Calculated properties

| Crystal | Space group | System | Method | Remark | Result | measured |
|---|---|---|---|---|---|---|
| Ta3Nb4Pd | Pmmm, orthorhombic | - | r2SCAN meta-GGA | - | EFG tensor eigenvalue Vzz for Pd 8.05 ×10²¹ V/m²; electric field gradient asymmetry η at the palladium nucleus 0.63; magnitude of the Pd quadrupole coupling constant 128 MHz; position of the highest-frequency peak in the palladium NQR spectrum 36.1 MHz | - |
| Sr2MgH6 | P-3m1, trigonal | chromium incorporated on the magnesium sublattice, in equilibrium with the phases into which the crystal would decompose | r2SCAN with HSE06 band edges | - | charge-state -2 formation energy (EF at the VB maximum) 8.89 eV | - |
| ZrNbVN3 | Imm2, orthorhombic | -2.4% biaxial strain in the (001) plane, other dimensions held | rSCAN | - | average DOS within approximately ±0.2 eV of the Fermi level 0.391 states/eV per atom; spin polarization P close to the Fermi level 21.48 %; maximum local spin moment 1.646 Bohr magnetons | - |
| La5CuPb3 | P6_3/mcm, hexagonal | - | r2SCAN meta-GGA | - | Fermi-level density of states g(EF) in the presence of SOC 0.71 per eV per atom | - |
| ScSn2 | Cmmm, orthorhombic | - | r2SCAN meta-GGA | - | N(EF) 0.38 per eV per atom | - |
| ZrVGe | P4/nmm, tetragonal | - | r2SCAN meta-GGA | - | average DOS within approximately ±0.4 eV of the Fermi level 0.466 states/eV per atom; maximum zone-centre phonon frequency ω_max of the modelled cell 317.5 cm-1 | - |
| Sr3Sc2O5Te | P4/mmm, tetragonal | - | HSE06 hybrid DFT | - | theoretical minimum direct energy gap 3.36 eV; theoretical Eg (with SOC) 3.09 eV | - |
| CaY5Se6 | C2/m, monoclinic | - | r2SCAN meta-GGA | - | reflectance at 450 nm 8 %; reflectance at 550 nm 46 %; reflectance at 633 nm 73 %; reflectance at 650 nm 76 % | - |
| LaFe3(BO3)4 | R32, rhombohedral | (11-23) slab, O-terminated, with a half layer of O, La (out of LaO), a half layer of B, a half layer of O, O, BO, a half layer of Fe, O (out of 3 O) and O beneath, from the bulk band edges | HSE06 hybrid DFT | - | surface electron affinity (EA) 3.60 eV | - |
| Cs3PaSe8 | I-42m, tetragonal | - | r2SCAN+rVV10 | - | average electron effective mass 8.70 mₑ | - |
| AgScZrS4 | Imma | - | r2SCAN meta-GGA | - | incompressibility 75 GPa | - |
| BiSbTe3 | R3m | V on Sb's site | r2SCAN+rVV10 with HSE06 band edges | - | number of unpaired electrons in the 0 charge state 2; number of unpaired electrons in the -1 charge state 3 | - |
| Mg5CuAu6 | Immm, orthorhombic | - | r2SCAN meta-GGA | - | shear modulus 30.3 GPa; tensile modulus 82.6 GPa; Poisson ratio 0.36; crystal density 11.2 g/cc; B 98.9 GPa; universal anisotropy index A^U 4.3 | - |
| C2H14N6O6P2Zn | Fdd2, orthorhombic | - | r2SCAN+rVV10 | - | electron DOS effective mass 1.3 mₑ; effective density of states in the conduction band at 300 K 3.6e+19 per cm³; energy of the next conduction band above the lowest one 0.22 eV; mh* 6.6 mₑ; mh* (DOS) 5.9 mₑ; NV (300 K) 3.6e+20 per cm³ | - |
| Ag5(AsO4)F2 | Amm2, orthorhombic | - | r2SCAN + spin-orbit coupling | The undoped crystal's own electrons and holes change the coefficient by 10 μV/K or more up to 10²⁰ per cm³ at 300 K, up to 10²⁰ at 600 K and up to 10²¹ at 900 K, and the second set's often at heavier doping and lower temperature too. Those values, of which some even have their sign reversed, hang on the gap, and on giving electrons and holes the same relaxation time. r2SCAN usually makes a gap too narrow. HSE06 gives these bands a gap of 1.15 eV | thermopower S (undoped, T = 300 K) -80 uV/K; thermopower S (undoped, T = 600 K) -69 uV/K; thermopower S (undoped, T = 900 K) -74 uV/K | - |
| Ta4FeGe3 | I4/mcm | - | r2SCAN meta-GGA | - | Ge 4p orbital occupancy per atom 3.0; occupied Ge 4p band centre relative to EF -4.35 eV | - |
| ZnBeO2 | I-42d | - | HSE06 with spin-orbit coupling where it matters, over all directions | - | average electron effective mass 0.40 mₑ | - |
| ZrSiO3 | R-3 | - | AMSET without the carriers' screening of phonons (r2SCAN's bands fitted to HSE06's, with spin-orbit coupling) | - | p-type carrier mobility at 600 K computed with AMSET 11 cm²/Vs; maximum p-type power factor at 600 K from AMSET 3.4 μW/(cm K²); p-type Seebeck coefficient S (10¹⁹ cm⁻³, 600 K, AMSET) 342 uV/K; peak p-type ZT at 600 K with an assumed lattice thermal conductivity 0.17; hole mobility μh at 600 K along the second-highest-mobility axis (AMSET) 5 cm²/Vs; hole POP scattering rate at 600 K (undoped crystal) 178.8 per ps | - |
| MnSn2SbSe5 | Cmc2_1, orthorhombic | - | r2SCAN+rVV10 shifted to the HSE06 gap | - | index of refraction along a at a wavelength of 589 nm 4.60; b-axis refractive index at 589 nm 4.13; refractive index n in the crystallographic c direction at λ = 589 nm 4.72 | - |
| W3Ti2Si2C7 | R3m, rhombohedral | at 3 GPa | DFT (PBEsol) | - | V/N 11.9 Å³ per atom | - |
| Y3Mg3Au2Al | P-62m | - | r2SCAN meta-GGA | - | second-order elastic constant C11 102 GPa; second-order elastic constant C12 45.3 GPa; second-order elastic constant C13 66.9 GPa; second-order elastic constant C33 75.8 GPa; second-order elastic constant C44 52.1 GPa | - |
| Si | P42/ncm | - | r2SCAN meta-GGA | - | shear modulus 56 GPa; tensile modulus 140 GPa | Si (Fd-3m): shear modulus 66.7 GPa (298 K, Voigt-Reuss-Hill average); Si (phase not stated): Young's modulus 166.3 GPa (297 K, constituent phase in melt-infiltrated SiC/SiC composite) |
| Y2TaB6 | P6/mmm, hexagonal | - | r2SCAN meta-GGA | - | V/N 10.9 Å³ per atom | - |
| LaAuS2 | P21/m | - | PET-OMat-S (machine-learned potential) | - | E_form -1.38 eV per atom | - |
| TiCoIrGe | I-4m2, tetragonal | - | r2SCAN meta-GGA | - | Ti 3d partial density of states at the Fermi level per eV per Ti atom 0.18; Co 3d partial density of states at the Fermi level per eV per Co atom 0.24; Ir 5d partial density of states at the Fermi level per eV per Ir atom 0.068; Ge 4s partial density of states at the Fermi level per eV per Ge atom 0.003; Ge 4p partial density of states at the Fermi level per eV per Ge atom 0.070 | - |
| K3VMo3O13·2H2O | C2/m, monoclinic | - | r2SCAN meta-GGA | - | theoretical energy band gap 3.23 eV | - |
| TaNiS5 | Cmcm, orthorhombic | at 300 K | r2SCAN+rVV10 | - | median velocity of phonons carrying heat along the worst-conducting direction 1.8 km s⁻¹; τ_median of heat carriers along the axis of smallest κ 84 ps | - |
| YRhC2 | Amm2, orthorhombic | - | DFT (PBEsol) | - | V/N 13.0 Å³ per atom | - |
| Tb3ONSe2 | C2/m, monoclinic | carbon incorporated on the nitrogen sublattice | r2SCAN with HSE06 band edges | - | number of unpaired electrons in the +3 charge state 0.00; number of unpaired electrons in the +1 charge state 2; number of unpaired electrons in the 0 charge state 1; number of unpaired electrons in the -1 charge state 0.00 | - |
| Au4SnBi2Sb | I4/mmm | - | r2SCAN+rVV10 | - | N(EF) 0.40 per eV per atom | - |
| Li2PbMnF6 | R3, rhombohedral | - | r2SCAN+U | - | E_above_hull 43 meV per atom; crystal density 5.48 g/cc; spin-orbit-corrected formation energy per atom -2.849 eV per atom | - |
| Rb4PdAs2S8 | P-1, triclinic | - | r2SCAN+rVV10 | - | rate of change of the band gap with pressure -14.2 meV/GPa; theoretical hydrostatic deformation potential of the gap (dE_g/dlnV) 0.21 eV; theoretical direct-gap volume deformation potential aV -0.58 eV; B 14.7 GPa | - |